Crystal & Space group & Functional & Result \\
\hline
tetragonal PbS$_2$ & No. 140 & DFT-r2SCAN & hole eff. mass (ab plane) 0.25 mₑ; m*$_h$,∥c 0.16 mₑ \\
monoclinic K$_3$LaY$_2$Te$_6$ & No. 12 & r²SCAN+rVV10 & hole effective mass along the a axis 0.45 mₑ; effective mass of holes in the b direction 0.46 mₑ; effective hole mass along the ab-plane normal 2.3 mₑ \\